{"formula": "C23H25NO4", "sg": "P-1", "xc": "PET-MAD-S 1.6+D3(BJ) (machine-learned potential)", "unit-cell volume (Z = 2) [Å³]": 987.7}
{"formula": "AgPd", "sg": "P3m1", "xc": "r²SCAN+SOC", "unit-cell volume (Z = 2) [Å³]": 63.91}
{"formula": "CuSi2", "sg": "P-3m1", "xc": "r2SCAN meta-GGA", "unit-cell volume (Z = 2) [Å³]": 98.22}
{"formula": "BaYCuFeO5", "sg": "P4mm", "xc": "r2SCAN meta-GGA", "unit-cell volume [Å³]": 115.0, "number of atoms in the cell": 9}
{"formula": "CaPd5", "sg": "P6/mmm", "xc": "DFT (PBEsol)", "unit-cell volume (Z = 1) [Å³]": 105.0, "volume per atom [Å³]": 17.49}
{"formula": "NaAgXeO2", "sg": "P-1", "xc": "r2SCAN meta-GGA", "unit-cell volume (Z = 16) [Å³]": 1901}
{"formula": "Ca2Pd6Cu11", "sg": "R-3m", "xc": "r2SCAN meta-GGA", "unit-cell volume (hexagonal axes) [Å³]": 829.4, "number of atoms in the cell": 57}
{"formula": "MgZnTe2", "sg": "P-4m2", "xc": "DFT (PBEsol)", "unit-cell volume [Å³]": 122.2, "number of atoms in the cell": 4}
{"formula": "Zr2P2O", "sg": "C2/m", "xc": "MACE-MPA-0 (machine-learned potential)", "unit-cell volume (20 atoms) [Å³]": 381.9, "volume per atom [Å³]": 19.09}
{"formula": "NiGaAs", "sg": "P4/nmm", "xc": "HSE06 hybrid DFT", "unit-cell volume [Å³]": 90.05, "number of formula units Z": 2, "volume per atom [Å³]": 15.01}
{"formula": "Ga3Am(BO3)4", "sg": "C2", "xc": "r2SCAN meta-GGA", "unit-cell volume [Å³]": 390.8, "number of formula units Z": 2}
{"formula": "Au3SnBi2", "sg": "Fmmm", "xc": "r²SCAN-L", "unit-cell volume [Å³]": 609.9, "number of formula units Z": 4}
{"formula": "Nb3Co2Cu", "sg": "P4/mmm", "xc": "DFT (PBEsol)", "unit-cell volume [Å³]": 83.43, "number of formula units Z": 1}
{"formula": "PtSi", "sg": "P63mc", "xc": "PW91", "unit-cell volume (Z = 2) [Å³]": 79.05}
{"formula": "ScMo5", "sg": "P4/mmm", "xc": "HSE06 hybrid DFT", "unit-cell volume (Z = 1) [Å³]": 97.65, "volume per atom [Å³]": 16.28}
{"formula": "Ru5Ni3", "sg": "Pmm2", "xc": "DFT (PBEsol)", "unit-cell volume [Å³]": 98.99, "number of formula units Z": 1}